Calculated properties

| Crystal | Space group | Theory | Magnetic moment [μB/atom] |
|---|---|---|---|
| Cr2Si2O7 | #12 | r2SCAN+U+rVV10 | 0.00 |